Simulation summary

[r²SCAN] B1 In2 O12 P3 (No. 176), (10-12) surface, terminated by O (out of InO), with half a layer of O, half a layer of O, half a layer of O, half a layer of O, P, P, In (out of InO) and 2 O beneath: filled surface states above valence top = 1.50 eV, empty surface states below conduction bottom = 0.80 eV, tensile surface stress averaged over directions = 1.2 N/m
[r²SCAN] B3 Ba3 In1 O9 (No. 148), (10-11) surface, terminated by half a layer of InO2, with 2 O beneath: filled surface states above valence top = 0.79 eV, empty surface states below conduction bottom = 0.32 eV, tensile surface stress averaged over directions = 0.9 N/m